Simulation summary

Compound; Symmetry; System; Theory; V/N [Å3/atom]
GaNi5P; P4/mmm, tetragonal; -; PBEsol; 11.2
inyoite (CaB3O3(OH)5·4H2O); -; -; revTPSS; 8.7
Na3Sc3TeSe8; R-3m; -; r2SCAN+rVV10; 24.3
MgAgCl3; P-31m; -; LDA; 20.7
IrCoLa; Imma, orthorhombic; -; r2SCAN+SOC; 17.4
GaInCa2As2; P4mm, tetragonal; external pressure of 3 GPa; r2SCAN-L; 24.3
ScZr5N6; C2/m; -; r2SCAN; 11.9
Ta6BSi2; P-62m, hexagonal; -; MACE-MPA-0 (machine-learned potential); 15.0